La2YI3 [P6322] by r²SCAN+rVV10 => unit cell volume 379.3 Å³, number of atoms in the cell 12, volume per atom 31.61 Å³
Cd2Hg4S3Se3 [P1] by TM => unit cell volume (12 atoms) 327.6 Å³